Within GGA-PBE, Ni3P4 (P21/c, no. 14) is found to have a magnetic moment of 0.00 μB/formula unit. Within GGA-PBEsol, BaLu2NiO5 (Immm, no. 71) (remark: other calculations of this phase find no net moment) is found to have a magnetic moment per formula unit of 1.13 μB. CaFe4O8 (R-3m, no. 166) was studied in GGA-PBE (remark: another spin order may be lower), where its net magnetic moment equals 6.00 μB/formula unit. Within r²SCAN, Al4SnC4 (P63mc, no. 186) is found to have a magnetic moment of 0.00 μB/formula unit. Within r²SCAN, B2 HfRu (Pm-3m, no. 221) is found to have a magnetic moment of 0.00 μB/formula unit. Within r²SCAN, Mn2Co3Si (P-3m1) is found to have a magnetic moment of 9.0 μB/formula unit. Re47Pb (P-62m, no. 189) was studied in r²SCAN, where its magnetic moment equals 0.00 μB/formula unit. Ba(O2)3 (C2/c, no. 15) was studied in r²SCAN, where its net moment per formula unit equals 4.00 μB. Within N12-SX, AgCuAsO4 (I-4, no. 82) (remark: other calculations of this phase find no net moment) is found to have a total magnetic moment of 1.00 μB/formula unit. Hg3In2Te5Br2 (Amm2, no. 38) was studied in r²SCAN+rVV10, where its total spin moment equals 0.00 μB/formula unit. EuPdGa3 (Cmcm) was studied in PBE+U, where its net moment equals 0.00 μB/formula unit. Within r²SCAN, VS2 (Imma) (remark: another spin order may be lower) is found to have a net magnetic moment of 1.00 μB/formula unit. Within r²SCAN, Hf5TiO12 (P1, no. 1) is found to have a total spin moment of 0.00 μB/formula unit. vanadium(V) oxide (P-3m1, no. 164) was studied in r²SCAN, where its net moment per formula unit equals 0.00 μB. Tc2GaC (P63/mmc, no. 194) was studied in r²SCAN, where its net moment equals 1.51 μB/formula unit. Pt2TaO6 (P42/mnm) was studied in r²SCAN, where its total spin moment equals 0.95 μB per formula unit. LiMgPdSn-type CrFeCoGe was studied in r²SCAN (remark: another spin order may be lower), where its net moment equals 3.00 μB/formula unit. Within r²SCAN, Ag2RuNbO6 (C2, no. 5) is found to have a total magnetic moment of 0.00 μB per formula unit. Within GGA-PBE, ZrCo3P2 (P6/mmm, no. 191) (remark: doubtful; another spin order may be lower) is found to have a net moment per formula unit of 1.13 μB. Within r²SCAN, Ba3SrFe2S9 (P3m1) (remark: not the ground state) is found to have a total spin moment of 0.04 μB/formula unit. CdIn2SnP4 (I-42m, no. 121) was studied in r²SCAN+rVV10, where its magnetic moment equals 0.00 μB per formula unit. LaPtAl (I41md, no. 109) was studied in r²SCAN (remark: the magnetic order is undecided), where its magnetic moment equals 0.17 μB per formula unit. LiMg3In2 (P-62m, no. 189) was studied in r²SCAN, where its total spin moment equals 0.00 μB/formula unit. Within r²SCAN, Ca2CdUO6 (P21/c, no. 14) is found to have a magnetic moment of 0.00 μB per formula unit.